Simulation summary

Compound & Symmetry & Theory & Result \\
\hline
Mn2WO5 & Immm & r2SCAN+U & volume of the unit cell 223.7 Å³; number of formula units Z 2 \\
Cl₂HLu & No. 194 & HSE06 & volume of the unit cell (8 atoms) 170.4 Å³ \\
Hf₃P₂S₂Se & No. 38 & PBE & volume of the unit cell (Z = 2) 319.6 Å³ \\
LaCu2Ga2 & I4/mmm & r²SCAN & volume of the unit cell 184.0 Å³; number of atoms in the cell 10 \\
CsCuHgTe₂ & No. 119 & r²SCAN & volume of the unit cell 325.2 Å³; number of atoms in the cell 10 \\
AsBi₂Sb₃Y₆ & No. 5 & r²SCAN & volume of the unit cell 709.8 Å³; number of formula units Z 2 \\
KO₆RuSrTi & No. 216 & r2SCAN+rVV10 & volume of the unit cell (40 atoms) 470.4 Å³ \\
AsCsMg₂NaSb & No. 44 & optPBE-vdW & volume of the unit cell 775.4 Å³; number of formula units Z 4 \\